{"compound": "rock-salt TaC", "space_group": "Fm-3m", "method": "GGA-PBEsol", "bulk resistivity at room temperature [uOhm cm]": 15.0, "lab value": "resistivity 25 μΩ cm (cubic (A1))"}
{"compound": "Mn2IrPt2Cu3", "space_group": "P4/mmm", "method": "r²SCAN", "mass per unit volume [g cm⁻³]": 13.78, "E_compound − E_competing phases [meV atom⁻¹]": 51, "E_coh [eV/atom]": 4.92, "DOS at EF [per eV per atom]": 0.45}
{"compound": "Cu", "space_group": "Fm-3m", "method": "GGA-PBE", "mean density of states in a window of roughly ±0.2 eV centred on EF [states/eV per atom]": 0.306, "⟨vF⟩ [10⁵ m/s]": 10.86}
{"compound": "PdOsAs2Se2", "space_group": "P21", "method": "r2SCAN+rVV10", "lowest optical phonon frequency [1/cm]": 106, "highest Γ-point phonon frequency including LO–TO splitting [1/cm]": 295}
{"compound": "Ca₂Sn₃Te₅", "space_group": "I4/mmm", "method": "r2SCAN+rVV10", "mass per unit volume [g cm⁻³]": 5.57, "E_compound − E_competing phases [meV atom⁻¹]": 17, "E_coh [eV/atom]": 3.66}
{"compound": "CaPd₂P₂", "space_group": "I4/mmm", "method": "LDA", "mean density of states in a window of roughly ±0.2 eV centred on EF [states/eV per atom]": 0.354}
{"compound": "CsTlI₃", "space_group": "Cm", "method": "r2SCAN+rVV10", "width of the transparency window above the lowest plasmon [eV]": 1.50, "spectral bandwidth of optical hyperbolicity [eV]": 2.22, "C*": 38, "CIELAB lightness": 65, "CIELAB a*": -7, "colour coordinate b*": 37}
{"compound": "ordered MgIrSb₀.₅As₀.₅", "space_group": "P4̄m2", "method": "r²SCAN", "net magnetization [μ_B/atom]": 0.00}
{"compound": "aurous chloride", "space_group": "Cmme", "method": "r2SCAN+D4, harmonic", "softest optical mode frequency at the Γ point (r2SCAN, negative for an unstable mode) [1/cm]": 64, "highest zone-centre mode frequency from r²SCAN, neglecting LO–TO splitting [1/cm]": 321, "min. cell-doubling phonon freq. (r2SCAN, imaginary as negative) [1/cm]": 21, "r2SCAN most negative phonon frequency (0 if no imaginary modes) [1/cm]": 0, "upper limit of the r2SCAN phonon spectrum [1/cm]": 335, "first moment of the normalized r2SCAN phonon density of states [1/cm]": 136}
{"compound": "PbNb₂CF₂", "space_group": "P3̄m1", "method": "GGA-PBEsol", "net magnetization [μ_B/atom]": 0.00}
{"compound": "ZnSn2Cl6", "space_group": "P2/c", "method": "HSE", "calculated band gap [eV]": 4.11}
{"compound": "rock salt barium monosulfide", "system": "at 2 GPa", "method": "GGA-PBEsol", "shear modulus (VRH average) [GPa]": 28.10, "Young's modulus (Voigt–Reuss–Hill average) [GPa]": 72.11, "elastic constant C11 [GPa]": 127.8, "elastic constant C12 [GPa]": 19.15, "elastic constant C44 [GPa]": 17.48}
{"compound": "cubic dilithium sulfide", "method": "derived from a calculation of masses (PBEsol's bands fitted to HSE06's, without spin-orbit coupling)", "HSE06 limited electron DOS mass [m_0]": 0.84}
{"compound": "Zr₆ReSb₂", "space_group": "P6̄2m", "system": "wavelength: 633, thickness: 10", "method": "GGA-PBEsol", "lowest principal plasma energy [eV]": 1.86, "intermediate-to-maximum principal plasma frequency ratio": 0.50, "spectral reflectance at 633 nm [%]": 53, "−ε′/ε″ (633 nm)": 0.00, "CIELAB lightness": 78, "CIELAB a*": -1}
{"compound": "Rb₃ZrF₇", "space_group": "Fmm2", "method": "r²SCAN", "E_form [eV/atom]": -3.52}
{"compound": "Ti₂Sn", "space_group": "P6₃/mmc", "method": "r²SCAN", "mass per unit volume [g cm⁻³]": 6.52, "E_coh [eV/atom]": 4.58, "DOS at EF [per eV per atom]": 0.26}
{"compound": "ZrSeTe", "space_group": "R3m", "system": "2D slab, 1-layer slab", "method": "PBE+D3(BJ)", "cleavage energy Ecl [J/m^2]": 0.42}
{"compound": "sodium bismuth disulfide", "space_group": "I4₁/amd", "method": "PBE+D3(BJ)", "volume [A^3/atom]": 22.7}
{"compound": "gamma-P3N5", "space_group": "Imm2", "method": "GGA-PBE", "mass per unit volume [g cm⁻³]": 3.49, "E_coh [eV/atom]": 4.77, "lab value": "density 3.65 g/cm³ (γ)"}
{"compound": "Ir3CuCo2Al6", "space_group": "P-3m1", "system": "(10-10) surface, 7.3 Å film", "method": "GGA-PBE", "E_vac − EF [eV]": 4.58}
{"compound": "LiGe₂SbTe₄", "space_group": "Cm", "system": "temperature: 300", "method": "PET-OMAD, anharmonic (SCPH) (on a structure that the potential relaxed and DFT didn't)", "lowest static phonon frequency in the supercell at 300 K (SCPH, machine-learned potential) [1/cm]": 20, "static frequency of the softest cell-doubling mode at 300 K (SCPH, machine-learned potential) [1/cm]": 29, "static frequency of the lowest-lying zone-centre optic mode, provided it is polar, at 300 K by SCPH with a machine-learning interatomic potential [1/cm]": 37, "SCPH anharmonicity score at 300 K computed with a machine-learned interatomic potential": 0.38, "vibrational free energy at 300 K from SCPH with a machine-learned potential [meV atom⁻¹]": -58.4, "minimum T with no imaginary phonon modes (SCPH + MLIP) [K]": 0.0}
{"compound": "Ba₂Eu₂Bi₂O", "space_group": "I4/mmm", "method": "r2SCAN+rVV10", "calculated band gap [eV]": 0.00}
{"compound": "CaCuSbAs", "space_group": "P4/nmm", "method": "r2SCAN+rVV10, from the optical spectrum", "plasma frequency of the conduction electrons [eV]": 5.43}
{"compound": "NbVC₂", "space_group": "P6̄m2", "method": "r²SCAN", "calculated band gap [eV]": 0.00}